Calculated properties

zinc-blende GaP (space group F-43m, no. 216), (O_P–Te_P) defect complex | hybrid DFT (HSE06) (remark: the host may rearrange around O_P–Te_P(0); shallow levels aren't counted) | lowest stable charge 0 e
zinc-blende SiGe (space group F-43m, no. 216), (As_Si–P_Si) defect complex, ordered alloy structure | hybrid DFT (HSE06) (remark: As_Si–P_Si(+1) can rearrange into a lower defect; As_Si–P_Si can rearrange into a lower defect; shallow levels aren't counted) | lowest stable charge 1 e